Crystal, Symmetry, Case, Functional, Result
Sc3In, Pm-3m, -, DFT-r2SCAN, modulus of rigidity 44 GPa; Young's modulus (Y) 107 GPa
KAlGeO4, Cc, -, DFT-PBE, cell volume per atom 16 A^3/atom
CdSb2Br2, R-3m, -, r2SCAN+rVV10, calculated lowest direct bandgap 0.98 eV
CuAl2-type AgIn2, -, external pressure of 2 GPa, DFT-PBEsol, ΔV/V -2.745 %